First-principles data

| Crystal | Space group | System | Theory | Remark | Result |
|---|---|---|---|---|---|
| Al₂SbAs | P-4m2 | As vacancy | r2SCAN+rVV10 with HSE06 band edges | further charges may be stable | transition level above valence band (+1/-1) 0.61 eV; transition level below conduction band (+1/-1) 0.72 eV |
| Sr₄CaO₅ | I4/m | Sr vacancy | HSE | - | transition level above valence band (-1/-2) 0.81 eV; transition level below conduction band (-1/-2) 4.07 eV |
| monoclinic ZrO₂ | - | Ga substitutional on Zr paired with a F interstitial defect | HSE | Ga_Zr–F_i(+1) can rearrange into a lower defect; a lower state of Ga_Zr–F_i(+1) may be missing | transition level above valence band (+1/0) 0.58 eV; transition level below conduction band (+1/0) 4.63 eV |
| amorphous HfSiO₄ | - | La substitutional on Hf, site-averaged | r²SCAN | the same calculation in HSE06 failed its lab check; a learned potential made the glass | transition level above valence band (0/-1) 0.76 eV |
| tetragonal LaOF | P4/nmm | F vacancy | HSE | further charges may be stable | transition level above valence band (+1/0) 4.43 eV; transition level below conduction band (+1/0) 1.94 eV; transition level above valence band (0/-1) 5.35 eV; transition level below conduction band (0/-1) 1.02 eV |
| Zn₄TeSe₃ | P-43m | F substitutional on Te | HSE | - | transition level above valence band (+1/-1) 1.80 eV; transition level below conduction band (+1/-1) 0.33 eV |
| Mg₂ZnS₃ | Cc | S vacancy, 4a (0.38, 0.08, 0.13) | DD-RSH-CAM | - | transition level above valence band (+2/0) 2.83 eV; transition level below conduction band (+2/0) 2.22 eV; transition level above valence band (0/-1) 4.48 eV; transition level below conduction band (0/-1) 0.57 eV; transition level above valence band (-1/-2) 4.72 eV; transition level below conduction band (-1/-2) 0.33 eV |
| delafossite CuInO₂ | R-3m | O self-interstitial | HSE | - | transition level above valence band (+1/0) 0.75 eV; transition level below conduction band (+1/0) 0.94 eV |
| spinel ZnIn₂O₄ | Fd-3m | N substitutional on O | HSE | - | transition level above valence band (+1/0) 1.17 eV; transition level below conduction band (+1/0) 1.78 eV; transition level above valence band (0/-1) 1.96 eV; transition level below conduction band (0/-1) 0.99 eV |
| 2H-MoSe2 | P63/mmc | Re on Mo's site | r2SCAN+rVV10 with HSE06 band edges | The perfect crystal gains by a distortion that a defect or a carrier set off in another calculation, so it is probably unstable at 0 K, and these numbers are for the undistorted form | transition level above valence band (+1/0) 0.97 eV; transition level below conduction band (+1/0) 0.51 eV; transition level above valence band (0/-1) 1.38 eV; transition level below conduction band (0/-1) 0.09 eV |
| MgCd₃Te₄ | P-43m | Te vacancy | r2SCAN+rVV10 with HSE06 band edges | further charges may be stable | transition level above valence band (+2/0) 0.97 eV; transition level below conduction band (+2/0) 1.02 eV; transition level above valence band (0/-2) 1.77 eV; transition level below conduction band (0/-2) 0.23 eV |
| CuAuGa₂O₄ | P-6m2 | Mg substitutional on Ga | r2SCAN with HSE06 band edges | - | transition level above valence band (0/-1) 0.06 eV; transition level below conduction band (0/-1) 1.43 eV |